First-principles data

Cl₄RbSnTl (space group I4mm, No. 107)
functional: r2SCAN+rVV10 shifted to the HSE06 gap
calculated offset of the absorption onset above the band gap: 0.00 eV
absorption coefficient at 589 nm from direct transitions: 10 per μm
η_max of an ideal 0.5 μm thick solar cell (direct transitions only): 22.9 %

CGd₂I₂ (space group P-3m1, No. 164)
functional: r2SCAN+rVV10 shifted to the HSE06 gap
calculated offset of the absorption onset above the band gap: 0.23 eV
photon energy at which the direct absorption coefficient reaches 10 μm⁻¹: 1.37 eV
absorption coefficient at 589 nm from direct transitions: 13 per μm
η_max of an ideal 0.5 μm thick solar cell (direct transitions only): 25.9 %

ClH₂I₃Np₂ (space group P3m1, No. 156)
functional: r2SCAN+rVV10 shifted to the HSE06 gap
calculated offset of the absorption onset above the band gap: 0.01 eV
photon energy at which the direct absorption coefficient reaches 10 μm⁻¹: 2.77 eV
absorption coefficient at 589 nm from direct transitions: 0.00 per μm
η_max of an ideal 0.5 μm thick solar cell (direct transitions only): 10.2 %

Al₂AmS₄ (space group Cccm, No. 66)
functional: r2SCAN shifted to the HSE06 gap
calculated offset of the absorption onset above the band gap: 0.17 eV
photon energy at which the direct absorption coefficient reaches 10 μm⁻¹: 3.14 eV
absorption coefficient at 589 nm from direct transitions: 0.00 per μm
η_max of an ideal 0.5 μm thick solar cell (direct transitions only): 12.5 %